Formula, Space group, Functional, Remark, Formation energy [eV/atom]
tetragonal Cu2ZnO2, P41212, DFT-r2SCAN, -, -0.90
Cs4Br3I, Cmmm, AM05, -, -2.01
trigonal HfMo2Se8, P-3m1, DFT (LDA), doubtful: it includes the strain energy of another functional's geometry, -0.19
monoclinic NaLa2Ga3GeAs4O2, P21/m, DFT-HSE06, -, -1.35
trigonal Ba3NiGe2O8, P-3m1, r2SCAN+U, -, -2.47
orthorhombic FrYZnTe3, Cmcm, r2SCAN+rVV10, -, -1.29
orthorhombic Fe3CoPtNi7, Pmmm, SevenNet-0 (machine-learned potential), -, -0.03
monoclinic Bi2IrO7, P21/c, r2SCAN+rVV10, -, -0.96
orthorhombic TiTa24W7, Fmmm, DFT-r2SCAN, -, -0.05
A15 Nb3Te, -, PET-MAD-S 1.6 (machine-learned potential), -, -0.24
MgMoN2, P63/mmc, DFT (LDA), doubtful: it includes the strain energy of another functional's geometry, -1.31
monoclinic LiCdInSe3, Cm, optB88-vdW, doubtful: it includes the strain energy of another functional's geometry, -0.78
tetragonal MgZr2Al, P4/mmm, MS2, doubtful: it includes the strain energy of another functional's geometry, -0.20
CrCoRu, P21/m, DFT-r2SCAN, -, 0.18
tetragonal HfMn2H2, I-4, DFT-r2SCAN, -, -0.23
GeSi2Se6, C2/c, r2SCAN+rVV10, -, -0.38